Calculated properties

Ru7IrO16 (space group Immm) by DFT (r2SCAN) -> total magnetic moment per atom 0.03 μ_B/atom